Calculations on Ge5F12 (space group P21/c) with r2SCAN yield a cell volume V of 512.0 Å³, a number of formula units Z of 2 and a volume per atom of 15.06 Å³.

With r2SCAN, we obtain for AgAlIn2 (space group No. 38) a cell volume V (8 atoms) of 175.3 Å³.

Calculations on face-centered cubic molybdenum with EAM (force field) yield a cell volume V (4 atoms) of 69.90 Å³.

Calculations on Sn3Se2Te (space group I4/mmm) with PBE yield a cell volume V (12 atoms) of 353.2 Å³.

With r2SCAN, we obtain for RbK2YF6 (space group No. 14) a cell volume V (20 atoms) of 390.0 Å³.

Calculations on Zn5Ga4 (space group I4/mmm) with r2SCAN yield a cell volume V of 295.6 Å³ and a number of atoms in the cell of 18.

With PET-OMat-S (machine-learned potential), we obtain for In2GaAs3 (space group P3m1) a cell volume V of 166.5 Å³, a number of formula units Z of 1 and a volume per atom of 27.74 Å³.

Calculations on Ca2MgZnN (space group No. 123) with r²SCAN+SOC yield a cell volume V of 102.0 Å³ and a number of formula units Z of 1.

Calculations on Hf4SiC2 (space group Cmcm) with PBEsol yield a cell volume V of 423.1 Å³ and a number of atoms in the cell of 28.

With PBE, we obtain for Cu2InAlS4 (space group No. 164) a cell volume V (8 atoms) of 169.3 Å³ and a volume per atom of 21.16 Å³.

With PBEsol, we obtain for TiHfGa6 (space group No. 123) a cell volume V of 127.0 Å³ and a number of formula units Z of 1.

With r2SCAN, we obtain for Li7Cu (space group No. 225) a cell volume V of 538.5 Å³, a number of atoms in the cell of 32 and a volume per atom of 16.83 Å³.

With BLYP, we obtain for Pd2BiTe (space group No. 187) a cell volume V of 98.56 Å³ and a number of atoms in the cell of 4.

With r2SCAN, we obtain for MgPd2Au6 (space group P42/mnm) a cell volume V (18 atoms) of 300.8 Å³ and a volume per atom of 16.71 Å³.

With LDA, we obtain for WMo3Te8 (space group No. 44) a cell volume V (24 atoms) of 587.0 Å³ and a volume per atom of 24.46 Å³.

Calculations on Sr2MnAlO5 (space group No. 26) with r2SCAN yield a cell volume V of 235.4 Å³ and a number of atoms in the cell of 18.